crystal & symmetry & theory & result \\
\hline
Mo1 Nb2 S8 V1 & Pmm2 & r2SCAN+D3(BJ)-ATM & volume of the unit cell 226.9 Å³; number of formula units Z 1 \\
Pt2InAl2 & P-3m1 & r2SCAN meta-GGA & unit cell volume (5 atoms) 87.70 Å³ \\
K3 S4 Ta1 & I4̄3m & r2SCAN meta-GGA & unit cell volume (16 atoms) 466.6 Å³ \\
Mg3 Rh2 Y3 Zn1 & P6̄2m & DFT (PBEsol) & unit cell volume 185.0 Å³; number of atoms in the cell 9; volume per atom 20.55 Å³ \\